HSE06+D3 gives orthorhombic cupric chloride (Cmc21, #36) a formation energy from the elements of -0.67 eV/atom. In the lab, CuCl2 (C2/m) shows a formation enthalpy of -220 kJ/mol (298 K).
r2SCAN meta-GGA gives hexagonal SnNi5La (P63/mmc, #194) (remark: metallic, and in good metals electrons carry most of the heat) a bulk-to-shear modulus ratio of 2.96, a longitudinal speed of sound of 4.78 km s⁻¹, a transverse speed of sound of 2.30 km s⁻¹, an average acoustic velocity of 2.59 km s⁻¹, a θ_Debye of 314 K and a theoretical minimum κL of 0.87 W m-1 K-1.
r2SCAN+rVV10 with HSE06 band edges gives AgBr(111)/rhombohedral InSe(0001) a VBM of AgBr relative to InSe of 0.450 eV and a CBM of AgBr relative to InSe of 1.27 eV.
r2SCAN + spin-orbit coupling predicts that Y3Co7Ni2 (R-3m) has a m_orb(Ni) for M ∥ c of 0.045 μB and a local orbital moment on Ni for spin quantisation along the a axis of 0.042 μB.
r2SCAN meta-GGA predicts that orthorhombic Ga8Zn3Sr3 (Immm, #71) has a DOS at the Fermi level of 0.24 per eV per atom.
r2SCAN meta-GGA predicts that hollandite Ir4KO8 (C2/m, #12) has an Ir–O nearest-neighbor distance of 1.96 Å and a K–O nearest-neighbor distance of 2.61 Å.
HSE06 hybrid DFT gives silicon replacing aluminum in monoclinic Al2Ca3As4 (C2/c, #15) a trap level Et − Ev (+/0) of 1.42 eV, a trap depth Ec − Et (+/0) of 0.31 eV, a trap level Et − Ev (0/-) of 1.43 eV and a trap depth Ec − Et (0/-) of 0.30 eV.
r2SCAN meta-GGA predicts that Ni3Sn2Se2 (R-3m) has an optical reflectivity R at 450 nm of 45 %, an optical reflectivity R at 550 nm of 49 %, an optical reflectivity R at 633 nm of 50 % and an optical reflectivity R at 650 nm of 51 %.
r2SCAN+rVV10 predicts that monoclinic MnGe2Se4 (Cm, #8) has a cell volume per atom of 22.4 Å³/atom.
r2SCAN meta-GGA predicts that orthorhombic Pd4Mg4Y3 (Immm, #71) has a DOS at the Fermi level of 0.52 per eV per atom.
r2SCAN+rVV10 predicts that MoN(10-10)/Cu2ZnGeSe4(001) has a shortest nearest-neighbor distance across the interface of 2.69 Å.
r2SCAN+rVV10 predicts that Tm(10-10)/Bi2Te3(0001) (remark: this method failed a lab check: work of separation) has a separation work of 2.23 J m⁻².
r2SCAN meta-GGA predicts that MgS (Pmmn) has a bulk modulus K of 43 GPa. In the lab, MgS (Fm-3m) shows a bulk modulus of 78.9 GPa.
HSE06 hybrid DFT gives Ca[B(OH)4]2·2H2O (P2/c) a high-frequency dielectric constant ε∞ of 2.31, an index of refraction (n) of 1.52, a refractive index anisotropy (Δn) of 0.013, a below-bandgap Fresnel reflectance of 0.043 and an electronic dipole polarizability of 14.1 Å³ per formula unit. Experimentally, Ca[B(OH)4]2·2H2O (P2/c) has a refractive index of 1.503 (hexahydroborite, at 589 nm, middle principal value).
r2SCAN meta-GGA predicts that tetragonal Pd5LaSrGe2 (P4/mmm, #123) has a partial DOS of Sr 4d states at EF per eV and Sr atom of 0.33, a partial DOS of La 5d states at EF per eV and La atom of 1.02, a partial DOS of La 4f states at EF per eV and La atom of 0.085, a partial DOS of Pd 4d states at EF per eV and Pd atom of 0.31, a partial DOS of Ge 4s states at EF per eV and Ge atom of 0.057 and a partial DOS of Ge 4p states at EF per eV and Ge atom of 0.71.
HSE06 + spin-orbit coupling gives n-type carriers in orthorhombic SrGe6N8 (Imm2, #44) a (PF/τ)_max (300 K) of 7.9 ×10¹⁰ W/(m K² s), a (PF/τ)_max (600 K) of 22 ×10¹⁰ W/(m K² s) and a (PF/τ)_max (900 K) of 33 ×10¹⁰ W/(m K² s).
r2SCAN+U gives triclinic TiRhF6 (P-1, #2) a bandgap pressure coefficient αP of -35.1 meV/GPa, a computed slope of Eg versus the natural logarithm of volume of 0.77 eV, a computed aV (lowest direct gap) of 0.80 eV, a d ln M/d ln V of 0.12 and a bulk modulus of 22.0 GPa.
r2SCAN meta-GGA predicts that Li3RhO4 (C2/m) has a cell volume per atom of 8.8 Å³/atom.
r2SCAN+rVV10 predicts that amorphous Si68Al32 oxynitride with 68% N (remark: a learned potential made the glass) has a harmonic specific heat at 500 K of 0.973 J/(g K) and a harmonic specific heat at 600 K of 1.04 J/(g K).
HSE06 hybrid DFT gives trigonal VGaRbF6 (P312, #149) a highest V on-site moment magnitude within atom-centered spheres of 2.29 μB.
r2SCAN+rVV10 gives rhombohedral CaTl3Cs3Cl8 (R-3m, #166) a me* (DOS) of 0.72 m_e, an effective density of states in the conduction band at room temperature of 1.5e+19 cm⁻³, a ΔE to next CB of 0.30 eV, an effective hole mass of 2.0 m_e, a hole density-of-states effective mass of 3.8 m_e and an effective density of states in the valence band at room temperature of 1.8e+20 cm⁻³.
r2SCAN+rVV10 predicts that HoHg(110)/NiB(111) has a separation work of 3.09 J m⁻², a shortest nearest-neighbor distance across the interface of 2.36 Å and a ΔΦ (HoHg relative to NiB) of -1.60 eV.
r2SCAN meta-GGA predicts that a (010)-oriented monoclinic TaTi5C3 surface (C2/m, #12) has a ΔE_ads of undissociated H2 at the r²SCAN level of -0.48 eV.
r2SCAN with HSE06 band edges predicts that chlorine replacing oxygen in monoclinic ordered Sr0.2Ca0.8O (C2/m, #12) (2c site at fractional coordinates (0, 0, 0.5), growth optimized for forming this defect) (remark: further charges may be stable) has a formation energy (EF = Eg/2) of 0.42 eV.